CaF2(111) grown on YNbO4(22-1) by r2SCAN+rVV10 -> work of separation 1.29 J/m², shortest distance across 2.17 Å, interface dipole 0.00964 eV
BiScO3(010) grown on SnO2(100) by r2SCAN+rVV10 -> work of separation 2.06 J/m², shortest distance across 2.04 Å
Ta2O5(110) grown on RbCl(100) by r2SCAN+rVV10 -> work of separation 0.654 J/m², shortest distance across 2.54 Å, interface dipole 1.90 eV
ThNi2(10-11) grown on TaSb2(10-1) by r2SCAN+rVV10 -> work of separation 2.18 J/m², shortest distance across 2.44 Å, contact potential -1.69 eV
ScAl3(100) grown on bcc W(110), fit 2 by r2SCAN+rVV10 -> work of separation 4.15 J/m², shortest distance across 2.55 Å, contact potential -0.502 eV
Fm-3m TbAs(100) on P6/mmm TaB2(0001), fit 4 by r2SCAN+rVV10 -> work of separation 2.64 J/m², shortest distance across 2.60 Å, contact potential -0.955 eV
NaInSe2(01-12) grown on rhombohedral Al2O3(0001) by r2SCAN+rVV10 -> work of separation 0.867 J/m², shortest distance across 2.25 Å, interface dipole 0.193 eV
Au(111) grown on La2Si2O7(001) by r2SCAN+rVV10 (remark: this method failed a lab check: work of separation) -> work of separation 0.650 J/m²
P63/mmc Nb4AlC3(0001) on P4/nmm InBi(102) by r2SCAN+rVV10 -> work of separation 2.72 J/m², shortest distance across 2.90 Å, contact potential 0.37 eV
Sb2Te3(0001) grown on Ta2O5(100) by r2SCAN+rVV10 -> work of separation 0.29 J/m², shortest distance across 3.11 Å, interface dipole -0.04 eV
La-ended La2SiO5(010)–Co(0001) interface by r2SCAN+rVV10 (remark: this method failed a lab check: a work of adhesion's change between two substrates) -> work of separation 1.22 J/m², work of adhesion (at most twice the metal's surface energy) 1.22 J/m², contact angle 122 degrees
MoN(10−11)–TiN(001) interface by r2SCAN+rVV10 -> work of separation 2.69 J/m², work of adhesion (at most twice the metal's surface energy) 2.69 J/m², contact angle 59 degrees, spacing 1.90 Å
RbSmO2(0001) grown on InSe(0001) [P-6m2] by r2SCAN+rVV10 -> work of separation 0.29 J/m², shortest distance across 3.61 Å
Pm-3m TbMg(100) on I4/mcm Ir3Si(001) by r2SCAN+rVV10 -> work of separation 4.78 J/m², shortest distance across 2.75 Å, contact potential -2.43 eV
Cu3Au(111) on SnO2(100) (rutile structure) by r2SCAN+rVV10 (remark: this method failed a lab check: a work of adhesion's change between two substrates) -> work of separation 1.28 J/m², work of adhesion (at most twice the metal's surface energy) 1.28 J/m², contact angle 102 degrees
ThTe(100) grown on InGa3N4(010) [wurtzite (11-20)] by r2SCAN+rVV10 (remark: this method failed a lab check: work of separation) -> work of separation 3.98 J/m²
Ir(100) grown on CaHCl(001), fit 2 by r2SCAN+rVV10 (remark: this method failed a lab check: work of separation) -> work of separation 0.557 J/m²
Pt(111) grown on HfSe2(0001) by r2SCAN+rVV10 (remark: this method failed a lab check: work of separation) -> work of separation 1.01 J/m²
Li(100) grown on CdUO4(010) by r2SCAN+rVV10 (remark: this method failed a lab check: work of separation) -> work of separation 2.03 J/m²
ZnGeP2(110) grown on CuGaS2(110) by r2SCAN+rVV10 -> work of separation 1.71 J/m², shortest distance across 2.22 Å, interface dipole -0.02 eV
IrSi(010) grown on PtAs2(110) by r2SCAN+rVV10 (remark: this method failed a lab check: work of separation) -> work of separation 2.53 J/m²
YScO3(001) grown on Sr2Nb2O7(010) by r2SCAN+rVV10 -> work of separation 1.36 J/m², shortest distance across 2.36 Å, interface dipole 0.95 eV
Cs2PtC2(10-10) grown on TiO2(101) [I41/amd] by r2SCAN+rVV10 -> work of separation 0.554 J/m², shortest distance across 2.85 Å, interface dipole -3.52 eV
LiTaO3(10−10)–Mo(110) interface by r2SCAN+rVV10 (remark: this method failed a lab check: a work of adhesion's change between two substrates) -> work of separation 1.79 J/m², work of adhesion (at most twice the metal's surface energy) 1.79 J/m², contact angle 118 degrees
Nb2O5(100)–Zn(0001) interface by r2SCAN+rVV10 (remark: this method failed a lab check: a work of adhesion's change between two substrates) -> work of separation 0.520 J/m², work of adhesion (at most twice the metal's surface energy) 0.521 J/m², contact angle 95.6 degrees
GeAsSe(001) grown on SrTe(100) by r2SCAN+rVV10 -> work of separation 0.28 J/m², shortest distance across 3.40 Å, interface dipole 0.31 eV
P4/mmm MnPt(001) on Cmcm ZrSi2(010), fit 3 by r2SCAN+rVV10 -> work of separation 3.34 J/m², shortest distance across 2.44 Å, contact potential -1.12 eV
NbB2(11-20) grown on Hf3AlN(021) by r2SCAN+rVV10 -> work of separation 4.78 J/m², shortest distance across 2.31 Å, contact potential 0.461 eV
FePt(001) grown on AlAs(110) by r2SCAN+rVV10 (remark: this method failed a lab check: work of separation) -> work of separation 2.39 J/m²
Ta3B2(110) grown on tetragonal HfO2(100) by r2SCAN+rVV10 (remark: this method failed a lab check: work of separation) -> work of separation 2.21 J/m²
tetragonal ZrO2(101) grown on AgCu2PS4(010) by r2SCAN+rVV10 -> work of separation 0.62 J/m², shortest distance across 2.03 Å, interface dipole -0.26 eV
V2AlC(0001) grown on InSiTe3(0001) by r2SCAN+rVV10 (remark: this method failed a lab check: work of separation) -> work of separation 2.63 J/m²